trigonal BaCa2Sb2 (space group P-3m1) by WC → unit cell volume (Z = 1) 188.1 Å³, volume per atom 37.61 Å³
monoclinic Hf2ZrTiO8 (space group C2/m) by GGA-PBEsol → unit cell volume (24 atoms) 246.8 Å³, volume per atom 10.28 Å³
rhombohedral Cs4GaNbBr12 (space group R-3m) by GGA-PBE → unit cell volume (hexagonal axes) 2120 Å³, number of formula units Z 3
hexagonal Zr3CoRuSn3 (space group P-62c) by r²SCAN → unit cell volume (Z = 2) 313.4 Å³
chopinite tribasic magnesium phosphate by r²SCAN → unit cell volume (Z = 2) 285.0 Å³
monoclinic ordered MoS1.5Se0.5 (space group C2/m) by PBE+D3(BJ) → unit cell volume 429.7 Å³, number of atoms in the cell 24
monoclinic LuY3Ti4O14 (space group C2/c) by r²SCAN → unit cell volume (Z = 4) 1022 Å³
monoclinic Y4PNS2 (space group P2/m) by PET-OMat-S (machine-learned potential) → unit cell volume (8 atoms) 159.8 Å³, volume per atom 19.98 Å³